DFT results

CsAtO3 in R3m, No. 160 | r2SCAN shifted to the HSE06 gap + spin-orbit coupling | calculated absorption onset relative to the band gap 0.00 eV | direct absorption edge (α = 10 μm⁻¹) 3.28 eV | linear absorption coefficient (direct transitions, 589 nm) 0.00 per μm | ideal solar cell efficiency for a 0.5 μm thick absorber with direct absorption only 15.1 %
Cs2BaPbSb2 in Pmc21 | r2SCAN+rVV10 shifted to the HSE06 gap | calculated absorption onset relative to the band gap 0.20 eV | direct absorption edge (α = 10 μm⁻¹) 1.84 eV | linear absorption coefficient (direct transitions, 589 nm) 21 per μm | ideal solar cell efficiency for a 0.5 μm thick absorber with direct absorption only 18.4 %
Tl3In3SnBr8 in R-3m | r2SCAN+rVV10 shifted to the HSE06 gap | calculated absorption onset relative to the band gap 0.18 eV | direct absorption edge (α = 10 μm⁻¹) 3.29 eV | linear absorption coefficient (direct transitions, 589 nm) 0.00 per μm | ideal solar cell efficiency for a 0.5 μm thick absorber with direct absorption only 14.6 %
InSiAs in Imm2, No. 44 | r2SCAN+rVV10 shifted to the HSE06 gap | calculated absorption onset relative to the band gap 0.35 eV | direct absorption edge (α = 10 μm⁻¹) 2.19 eV | linear absorption coefficient (direct transitions, 589 nm) 7.6 per μm | ideal solar cell efficiency for a 0.5 μm thick absorber with direct absorption only 24.3 %